Simulation summary

According to DFT-r2SCAN, Ba2Sn3O8 [C2/m, No. 12] has a G of 37.1 GPa, a modulus of elasticity in tension of 99.8 GPa, a Poisson's ratio ν of 0.34, a mass density of 5.98 g/cm3, a K of 104 GPa and a universal elastic anisotropy (AU) of 1.3.

At the DFT-r2SCAN level, Cu6Zn5Al [Cmmm, No. 65] shows a G of 44.3 GPa, a modulus of elasticity in tension of 120 GPa, a Poisson's ratio ν of 0.35, a mass density of 8.14 g/cm3, a K of 136 GPa and a universal elastic anisotropy (AU) of 10.

At the r2SCAN+rVV10 level, Y3PTe2 [P-3m1, No. 164] shows a G of 42.9 GPa, a modulus of elasticity in tension of 108 GPa, a Poisson's ratio ν of 0.26, a mass density of 5.72 g/cm3, a K of 73.4 GPa and a universal elastic anisotropy (AU) of 1.4.

At the DFT-r2SCAN level, α-ZrSi [Pnma] shows a G of 99 GPa and a modulus of elasticity in tension of 244 GPa.